{"compound": "Ti4RhBi2", "space_group": "I4/mcm", "method": "r2SCAN", "EFG V_zz (Bi) [×10²¹ V/m²]": 17.5, "(V_xx − V_yy)/V_zz at the Bi site": 0.31, "Bi NQCC (absolute value) [MHz]": 179, "highest NQR transition frequency for Bi [MHz]": 29.5}
{"compound": "Hf2V3Si4", "space_group": "P21/c", "method": "r2SCAN", "EFG V_zz (Hf) [×10²¹ V/m²]": -4.22, "(V_xx − V_yy)/V_zz at the Hf site": 0.60, "Hf NQCC (absolute value) [MHz]": 344, "highest NQR transition frequency for Hf [MHz]": 70.9}